Computed values

With r²SCAN, we obtain for InCaF$_6$ (space group Fm-3m) (-1.5% biaxial strain in the (001) plane) a density of 2.841 g/cm³, a mean distance to the nearest neighbour of 2.079 Å, a shortest distance from Ca to its first shell of neighbours of 2.204 Å, a longest distance from Ca to its first shell of neighbours of 2.255 Å and a strain normal to the (001) plane of 0.378 %.
With r²SCAN+rVV10, we obtain for SnInScBr$_6$ (space group P312) an energy above hull of 44 meV/atom, a cohesive energy of 3.41 eV/atom, a density of 4.07 g/cm³ and a formation energy with spin-orbit coupling of -1.264 eV/atom.
Calculations on MnSc2PuO8 (space group Cmmm) with r²SCAN shifted to the HSE06 gap yield a computed onset above band gap of 0.47 eV, an onset of direct absorption at 10 per μm of 2.49 eV, a direct absorption at 589 nm of 0.23 per μm and an efficiency of an ideal solar cell 0.5 μm thick by direct absorption of 14.5 %.
Calculations on Ga$_2$Au$_3$Pt (space group Cmc2$_1$) with r²SCAN yield a states at the Fermi level of 0.26 per eV per atom.
Calculations on Mo$_2$Na$_2$S$_3$ (space group P-1) with HSE yield a computed least direct gap of 2.05 eV and a computed band gap with spin-orbit coupling of 1.93 eV.
With r²SCAN, we obtain for MgNa$_2$SiO$_4$ (space group Pc) an electron Frohlich coupling of 2.23, an electron polaron binding of 154 meV, an electron polaron mass of 0.70 m_e, a hole Frohlich coupling of 7.96 and a mean longitudinal polar phonon of 67 meV.
Calculations on the (021) surface of YMg11Pd (space group C2/m) (ending in YMg4 over Mg) with r²SCAN yield a work function of 3.84 eV.
Calculations on Bi$_3$GaHf$_2$ (space group P-4m2) with r²SCAN yield a shear modulus of 51.4 GPa, a Young's modulus of 129 GPa, a Poisson ratio of 0.25, a density of 12.1 g/cm³, a hydrostatic bulk modulus of 86.4 GPa and a universal anisotropy index of 0.35.
Calculations on InSi2P (space group Pmn21) with r²SCAN+rVV10 yield a lowest optical vibration at Γ of 54 cm⁻¹, a highest vibration at Γ, with the longitudinal shift of 494 cm⁻¹ and a polar coupling factor 1/ε∞ − 1/ε0 of 0.0100.
Calculations on PtRb$_4$Si$_2$O$_7$ (space group P-1) with r²SCAN shifted to the HSE06 gap yield a refractive index at long wavelengths of 1.65, an electronic permittivity of 2.72, a refractive index at 589 nm of 1.67, a birefringence at long wavelengths of 0.095, a birefringence at 589 nm of 0.104 and a Abbe number of 44.
Calculations on the Gd$_3$GaO$_6$(110)/bismuth oxyfluoride (001) interface with r²SCAN+rVV10 yield a work of separation of 0.83 J/m², a shortest distance across of 2.25 Å and an interface dipole of -0.58 eV.
With HSEsol, we obtain for AuAgCl$_2$ (space group R-3m) a magnetic moment of 0.00 μB/atom.
Calculations on Ta$_3$TiN$_4$ (space group Pm-3m) with r²SCAN yield a contrast of the reflectance between polarisations at 555 nm of 0 points.
With r²SCAN, we obtain for CdAs$_2$ (space group P4$_1$2$_1$2) a r2SCAN gap without the coupling of 1.15 eV. In the lab, CdAs2 (I4122) shows a band gap of 1.0 eV (approximate value, crystalline).
With r²SCAN, we obtain for lambda-Ta$_2$O$_5$ (space group Pbam) a shear modulus of 95 GPa and a Young's modulus of 246 GPa. Measurements on Ta2O5 (phase not stated) find a shear modulus of 58 GPa (effective C44 of textured sputtered film, surface acoustic waves) and a Young's modulus of 140 GPa (deposited film).
With r²SCAN, we obtain for orthorhombic YMnGa4 (space group Cmcm) a mean Bader charge (Y) of 1.61 e, a mean Bader charge (Mn) of 0.21 e and a mean Bader charge (Ga) of -0.45 e.